Computed values

| crystal | symmetry | functional | remark | result |
|---|---|---|---|---|
| rhombohedral Sn7SSe5Te | R3m | DFT (PBEsol) | - | unit cell volume (hexagonal axes, 42 atoms) 1115 Å³ |
| hexagonal LuAgPb | P-62m | r2SCAN meta-GGA | - | unit cell volume (Z = 3) 212.4 Å³ |
| orthorhombic PbSe2 | Pnnm | GFN1-xTB (tight binding) | doubtful: it relaxed to a cell whose proportions differ from the given one's by over 8% | cell volume V 164.9 Å³; number of atoms in the cell 6 |
| MgLaPtAu | R3m | PET-MAD-S 1.6 (machine-learned potential) | - | unit cell volume (hexagonal axes) 267.5 Å³; number of formula units Z 3 |